First-principles data

compound	space group	theory	result
NbRuPd	C2/m	r2SCAN	imaginary part of the interband dielectric function at 0.5 eV 65; imaginary part of the interband dielectric function at 0.75 eV 46; imaginary part of the interband dielectric function at 1 eV 49; imaginary part of the interband dielectric function at 1.25 eV 42; imaginary part of the interband dielectric function at 1.5 eV 36; imaginary part of the interband dielectric function at 2 eV 36
TiNbC	R-3m	r2SCAN	imaginary part of the interband dielectric function at 3 eV 12; imaginary part of the interband dielectric function at 5 eV 11
YCoNi	P-6m2	r2SCAN	imaginary part of the interband dielectric function at 0.5 eV 43; imaginary part of the interband dielectric function at 0.75 eV 42; imaginary part of the interband dielectric function at 1 eV 43; imaginary part of the interband dielectric function at 1.25 eV 42; imaginary part of the interband dielectric function at 1.5 eV 35; imaginary part of the interband dielectric function at 2 eV 27
TiNbP	Pnma	r2SCAN	imaginary part of the interband dielectric function at 3 eV 17; imaginary part of the interband dielectric function at 5 eV 9.4
Ru5Pt	P-62m	r2SCAN	imaginary part of the interband dielectric function at 0.5 eV 259; imaginary part of the interband dielectric function at 0.75 eV 106; imaginary part of the interband dielectric function at 1 eV 65; imaginary part of the interband dielectric function at 1.25 eV 58; imaginary part of the interband dielectric function at 1.5 eV 54; imaginary part of the interband dielectric function at 2 eV 52
Ta11Nb	Cmmm	r2SCAN	imaginary part of the interband dielectric function at 3 eV 15; imaginary part of the interband dielectric function at 5 eV 15
La2MgNi3P4	P-4m2	r2SCAN	imaginary part of the interband dielectric function at 0.5 eV 46; imaginary part of the interband dielectric function at 0.75 eV 27; imaginary part of the interband dielectric function at 1 eV 20; imaginary part of the interband dielectric function at 1.25 eV 16; imaginary part of the interband dielectric function at 1.5 eV 15; imaginary part of the interband dielectric function at 2 eV 14
Sc4PdPt2Ag	R-3m	r2SCAN	imaginary part of the interband dielectric function at 3 eV 4.6; imaginary part of the interband dielectric function at 5 eV 12
SrY3Ir8	R3m	r2SCAN	imaginary part of the interband dielectric function at 0.5 eV 70; imaginary part of the interband dielectric function at 0.75 eV 67; imaginary part of the interband dielectric function at 1 eV 58; imaginary part of the interband dielectric function at 1.25 eV 56; imaginary part of the interband dielectric function at 1.5 eV 53; imaginary part of the interband dielectric function at 2 eV 33
Pd3Pb2Se2	R-3m	r2SCAN	imaginary part of the interband dielectric function at 0.5 eV 43; imaginary part of the interband dielectric function at 0.75 eV 28; imaginary part of the interband dielectric function at 1 eV 24; imaginary part of the interband dielectric function at 1.25 eV 21; imaginary part of the interband dielectric function at 1.5 eV 21; imaginary part of the interband dielectric function at 2 eV 17
Y3Mg2RhIr2In	Amm2	r2SCAN	imaginary part of the interband dielectric function at 0.5 eV 67; imaginary part of the interband dielectric function at 0.75 eV 44; imaginary part of the interband dielectric function at 1 eV 35; imaginary part of the interband dielectric function at 1.25 eV 32; imaginary part of the interband dielectric function at 1.5 eV 30; imaginary part of the interband dielectric function at 2 eV 19
SrMg2Cu2	I4/mmm	r2SCAN	imaginary part of the interband dielectric function at 0.5 eV 74; imaginary part of the interband dielectric function at 0.75 eV 48; imaginary part of the interband dielectric function at 1 eV 32; imaginary part of the interband dielectric function at 1.25 eV 24; imaginary part of the interband dielectric function at 1.5 eV 15; imaginary part of the interband dielectric function at 2 eV 7.8
SrYAu2Ga4	Amm2	r2SCAN	imaginary part of the interband dielectric function at 0.5 eV 43; imaginary part of the interband dielectric function at 0.75 eV 27; imaginary part of the interband dielectric function at 1 eV 43; imaginary part of the interband dielectric function at 1.25 eV 40; imaginary part of the interband dielectric function at 1.5 eV 29; imaginary part of the interband dielectric function at 2 eV 21
CaRhSn	Pnma	r2SCAN	imaginary part of the interband dielectric function at 3 eV 11; imaginary part of the interband dielectric function at 5 eV 6.1
Al2SbO6	P4_2/mnm	r2SCAN	imaginary part of the interband dielectric function at 3 eV 0.53; imaginary part of the interband dielectric function at 5 eV 0.28
Sc4CuC2Bi	P-6m2	r2SCAN	imaginary part of the interband dielectric function at 3 eV 13; imaginary part of the interband dielectric function at 5 eV 6.2